monoclinic Ga2S3 (Cc), P on S's site, site 4a at 0.36 0.41 0.12 / r2SCAN with HSE06 band edges / 0–0 transition energy for electron capture starting from charge state 0: 2.09 eV / Franck-Condon shift dFC for capture of an electron by a center of charge 0: 0.59 eV / average phonon energy for electron capture in charge state 0: 27 meV / lower bound to the Huang-Rhys S factor for electron capture at a centre in charge state 0: 22.2 / configuration-coordinate crossing-point barrier for electron capture by the 0 charge state: 0.95 eV / PL band maximum ħω_max for radiative capture of a CBM electron in charge state 0: 1.50 eV
hexagonal BaCoPd₄ (P-6m2, No. 187), double counting: fixed, bands: r2scan, kelvin: 600 / r2SCAN+DMFT at 600 K with a fixed double counting, paramagnetic / DMFT gap in the paramagnetic phase: 0.0 eV / largest persistent on-site moment along one axis in the paramagnetic DMFT solution: 1.79 μB / largest DMFT instantaneous on-site magnetic moment (z component): 1.92 μB
orthorhombic Ba(OH)Br (Pnma, No. 62), vacant Br site, at the allowed chemical potentials that minimize its formation energy / r2SCAN with HSE06 band edges / formation energy at the VBM for charge state +1: -2.69 eV / formation energy at the VBM for charge state 0: 1.83 eV / formation energy at the VBM for charge state -1: 7.23 eV
K2ZrTeSe2 (Cmcm) / r2SCAN+rVV10 / volume: 33.2 Å³ per atom
tetragonal Sr₂Zn₅Ga₃ (P-4m2, No. 115) / r2SCAN (remark: metallic, and in good metals electrons carry most of the heat) / Pugh's ratio B/G: 2.01 / speed of longitudinal sound waves: 4.06 km/s / shear-wave speed cs: 2.22 km/s / Debye sound velocity vD: 2.47 km/s / Debye temperature θD: 271 K / lower limit of lattice thermal conductivity: 0.64 W m⁻¹ K⁻¹
tetragonal CsAgH₂ (I-42d, No. 122) / r2SCAN / 5p orbital population per Cs atom (occupied states): 6.0 / centre of gravity of the occupied Cs 5p states with respect to the top of the valence band: -9.00 eV / 4d orbital population per Ag atom (occupied states): 9.9 / centre of gravity of the occupied Ag 4d states with respect to the top of the valence band: -3.38 eV / 1s orbital population per H atom (occupied states): 1.5 / centre of gravity of the occupied H 1s states with respect to the top of the valence band: -2.90 eV
monoclinic ordered AgAlSe₀.₅S₁.₅ (C2, No. 5) / r2SCAN / largest component of the Pockels tensor: 2.30 pm/V / maximum n³r: 29.7 pm/V / highest n³r normalized by the relative permittivity in the field direction: 3.75 pm/V
CsTlI4 (P21/c) / r2SCAN+rVV10 / maximum phonon wavenumber: 163 1/cm / DOS-weighted average phonon frequency ωav: 63 1/cm / Debye temperature ΘD based on the mean phonon frequency ⟨ω⟩: 121 K / largest phonon band gap: 50 1/cm / zero-point energy: 11.7 meV atom⁻¹ / specific heat capacity at constant volume cV (T = 298 K): 0.175 kJ/(kg K)
hexagonal Zr₃Pt₂CuAl₃ (P-62m, No. 189) / r2SCAN / interband contribution to ε2 at 0.5 eV: 45 / interband contribution to ε2 at 0.75 eV: 50 / interband contribution to ε2 at 1 eV: 45 / interband contribution to ε2 at 1.25 eV: 35 / interband contribution to ε2 at 1.5 eV: 35 / interband contribution to ε2 at 2 eV: 26
monoclinic Ca₃Sc₂NpN₆ (C2/m, No. 12) / r2SCAN / saturation magnetisation μ_0M_s: 0.073 T
Al0.1875Ga0.8125N/In0.1875Al0.8125N on GaN(0001) / HSE06 + SOC / barrier height for electrons going from Al₀.₁₈₇₅Ga₀.₈₁₂₅N to In₀.₁₈₇₅Al₀.₈₁₂₅N: 0.0854 eV / theoretical band gap Eg of Al₀.₁₈₇₅Ga₀.₈₁₂₅N: 3.57 eV / theoretical band gap Eg of In₀.₁₈₇₅Al₀.₈₁₂₅N: 3.67 eV
monoclinic CaY₃Zr₂N₆ (C2/m, No. 12) / r2SCAN / interband contribution to ε2 at 0.5 eV: 2.3 / interband contribution to ε2 at 0.75 eV: 2.8 / interband contribution to ε2 at 1 eV: 1.0 / interband contribution to ε2 at 1.25 eV: 0.42 / interband contribution to ε2 at 1.5 eV: 0.23 / interband contribution to ε2 at 2 eV: 0.44
ZrTi3Ge2 (I4mm) / r2SCAN / 4p orbital population per Ge atom (occupied states): 3.2 / occupied Ge 4p band centre relative to EF: -2.85 eV
enargite Cu₃AsS₄, As antisite on the Cu site, 2a site at x = 0, y = 0.16, z = 0, growth conditions giving the lowest defect formation energy / r2SCAN with HSE06 band edges (remark: further charges may be stable) / formation energy with the Fermi level at midgap: 2.11 eV
orthorhombic Ca₃Cu₂Au₉ (Immm, No. 71) / r2SCAN / volume: 20.1 Å³ per atom
orthorhombic TiVAs (Pnma, No. 62) / r2SCAN / Ti 3d contribution to N(EF) in states per eV per Ti atom: 0.68 / V 3d contribution to N(EF) in states per eV per V atom: 0.58 / As 4s contribution to N(EF) in states per eV per As atom: 0.004 / As 4p contribution to N(EF) in states per eV per As atom: 0.052
orthorhombic CaNiGeSi (Cmcm, No. 63) / HSE06 / theoretical band gap Eg: 0.00 eV
trigonal Sr₂CdI₆ (P-31m, No. 162) / mBEEF / hole eff. mass (directional harmonic avg.): 1.006 m₀
rhombohedral Li₂ZrTeO₆ (R3, No. 146) / HSE06 / low-frequency dielectric constant: 20.3
Al5Ge (Cmmm) / r2SCAN / stiffness coefficient c11: 108 GPa / stiffness coefficient c12: 75.0 GPa / stiffness coefficient c13: 73.2 GPa / stiffness coefficient c22: 108 GPa / stiffness coefficient c23: 73.2 GPa / stiffness coefficient c33: 106 GPa
monoclinic HgPb₂Br₄ (C2/m, No. 12) / rev-vdW-DF2 / electron band mass: 0.25 m₀
rhombohedral CsNa₂BiBr₆ (R3, No. 146), (0001) in-plane biaxial strain of -1.2% / WC / E_strained − E_unstrained: 0.678 meV atom⁻¹ / mean in-plane normal stress in the tension-positive convention: -0.270 GPa
trigonal EuFeTeO₆ (P-31c, No. 163) / r2SCAN+U / convex hull distance ΔE_hull: 0.0 meV atom⁻¹ / ρ_calc: 6.16 g/cm³ / formation energy E_f calculated with spin–orbit coupling (SOC): -1.999 eV/atom
monoclinic ordered Sc₀.₁₂₅Ga₀.₈₇₅N (Cm, No. 8), Ga_Sc + Sc_Ga antisite pair, charge: 0 / r2SCAN / defect formation energy E_form of a closely spaced antisite pair: -0.37 eV